{"compound": "SrGeN2O8", "space_group": "C2/m, monoclinic", "method": "vdW-DF3-opt1", "unit-cell volume [Å³]": 257.6, "number of formula units Z": 2}
{"compound": "EuGa", "space_group": "Pm-3m, cubic", "method": "DFT-PBE", "unit-cell volume (2 atoms) [Å³]": 52.54}
{"compound": "VP2O7", "space_group": "P-1, triclinic", "method": "r²SCAN+U", "unit-cell volume (20 atoms) [Å³]": 251.2}
{"compound": "Hf3ZrRh2", "space_group": "P4/mmm, tetragonal", "method": "DFT-PBEsol", "unit-cell volume [Å³]": 110.6, "number of formula units Z": 1, "volume per atom [Å³]": 18.44}
{"compound": "hexagonal W2N3", "method": "r²SCAN+D3(BJ)", "unit-cell volume (10 atoms) [Å³]": 111.2}
{"compound": "CsNaBiF7", "space_group": "R3m", "method": "HSEsol", "unit-cell volume (hexagonal axes, 30 atoms) [Å³]": 507.6}
{"compound": "Au4PbGe", "space_group": "I-4m2, tetragonal", "method": "r²SCAN+SOC", "unit-cell volume [Å³]": 245.5, "number of formula units Z": 2}
{"compound": "Co2Cu5", "space_group": "R-3m, rhombohedral", "method": "DFT-PBEsol", "unit-cell volume (hexagonal axes, 21 atoms) [Å³]": 231.9}
{"compound": "CH8N4O4Te", "space_group": "P-1", "method": "SevenNet-0+D3(BJ) (machine-learned potential)", "unit-cell volume (36 atoms) [Å³]": 342.3}
{"compound": "LaSbS2Br2", "space_group": "P21/c, monoclinic", "method": "DFT-r2SCAN", "unit-cell volume (48 atoms) [Å³]": 1420}
{"compound": "BaB2O3F2", "space_group": "Pnc2, orthorhombic", "method": "DFT-PBE", "unit-cell volume (Z = 2) [Å³]": 178.2}
{"compound": "CuAg3Zn2Ge2Se8", "space_group": "C2, monoclinic", "method": "PET-OMat-S (machine-learned potential)", "unit-cell volume [Å³]": 797.2, "number of formula units Z": 2}
{"compound": "MgAuAl4", "space_group": "C2/m", "method": "DFT-HSE06", "unit-cell volume (Z = 2) [Å³]": 205.0, "volume per atom [Å³]": 17.08}
{"compound": "P3Sb", "space_group": "Pm, monoclinic", "method": "PET-OMat-S (machine-learned potential)", "remark": "doubtful: it relaxed to a cell whose proportions differ from the given one's by over 8%", "unit-cell volume [Å³]": 87.68, "number of atoms in the cell": 4, "volume per atom [Å³]": 21.92}
{"compound": "PtZnGa", "space_group": "F-43m, cubic", "method": "DFT-r2SCAN", "unit-cell volume (12 atoms) [Å³]": 206.6, "volume per atom [Å³]": 17.22}
{"compound": "Ag2NiV3O10", "space_group": "Pm", "method": "PBE+U", "unit-cell volume (Z = 1) [Å³]": 223.7, "volume per atom [Å³]": 13.98}